GeOSe [C2]; r2SCAN+rVV10 shifted to the HSE06 gap; onset of direct absorption at 1 per μm 3.14 eV; calculated onset above band gap 0.52 eV; onset of direct absorption at 10 per μm 3.77 eV; direct absorption at 589 nm 0.00 per μm; efficiency of an ideal solar cell 0.5 μm thick by direct absorption 3.0 %
RaHfF$_{6}$ [R-3m]; r2SCAN shifted to the HSE06 gap; onset of direct absorption at 1 per μm 9.56 eV; calculated onset above band gap 0.38 eV; onset of direct absorption at 10 per μm 9.85 eV; direct absorption at 589 nm 0.00 per μm; efficiency of an ideal solar cell 0.5 μm thick by direct absorption 0.0 %
Ca$_{2}$AlO$_{3}$F [P4/nmm]; r2SCAN shifted to the HSE06 gap; onset of direct absorption at 1 per μm 6.46 eV; calculated onset above band gap 1.03 eV; onset of direct absorption at 10 per μm 7.29 eV; direct absorption at 589 nm 0.00 per μm; efficiency of an ideal solar cell 0.5 μm thick by direct absorption 0.0 %
Li5BiSi2O8 [C2]; r2SCAN shifted to the HSE06 gap with spin–orbit coupling; onset of direct absorption at 1 per μm 3.41 eV; calculated onset above band gap 0.17 eV; onset of direct absorption at 10 per μm 3.52 eV; direct absorption at 589 nm 0.00 per μm; efficiency of an ideal solar cell 0.5 μm thick by direct absorption 1.5 %